r2SCAN meta-GGA predicts that Ru$_{5}$Sn$_{4}$Zn (No. 123) has a computed VBM–CBM gap of 0.00 eV.
r2SCAN meta-GGA gives Ba$_{2}$F$_{8}$Ru (No. 12) (remark: elastically unstable) an elastic constant C$_{46}$ of 6.3 GPa.
r2SCAN meta-GGA gives Ag$_{2}$CuZn$_{4}$ (No. 12) an average QTAIM atomic volume of Cu of 13.5 Å^3, an average QTAIM atomic volume of Ag of 18.2 Å^3 and an average QTAIM atomic volume of Zn of 13.8 Å^3.
r2SCAN meta-GGA gives AgCaP (No. 62) an E$_{hull}$ of 12 meV atom⁻¹, an E$_{coh}$ per atom of 3.64 eV/atom and a crystallographic density D$_{x}$ of 4.96 g/cm3.
r2SCAN meta-GGA predicts that Fe$_{3}$Pd$_{4}$Pt (No. 51) has a V/N of 14.1 Å3/atom.
r2SCAN meta-GGA predicts that Ba$_{2}$O$_{6}$SrTe (No. 225) has an electron band mass of 0.45 m_e.
r2SCAN+U gives the (112) Cr$_{2}$O$_{8}$SnTe surface (No. 65) (terminated by 4 O, with Cr$_{2}$SnTe beneath) an occupied surface-state energy relative to the VBM of 0.47 eV, a lowest empty surface level below the bottom of the conduction band of 0.18 eV and a mean of the two principal surface stresses (tension positive) of 1.6 N/m.
r2SCAN meta-GGA gives KPtSn$_{3}$ (No. 107) a DOS at E$_{F}$ with SOC of 0.44 per eV per atom.
GLLB-SC predicts that Ge2Bi2Te5 (Cm) (-0.8% biaxial strain in the (100) plane) has a computed minimum direct energy gap of 0.775 eV.
r2SCAN meta-GGA gives TaV4Ru5 (P4/mmm) a total spin magnetic moment with spin-orbit coupling of 1.51 μB per formula unit.
r2SCAN+rVV10 gives sulvanite-type copper vanadium telluride (No. 215) (at a temperature of 600 K) a frequency at 50% cumulative lattice thermal conductivity for 100 nm grains of 39 1/cm and a frequency at 90% cumulative lattice thermal conductivity for 100 nm grains of 86 1/cm.
r2SCAN meta-GGA gives GeF3 (R-3) a V/N of 13.6 Å3/atom.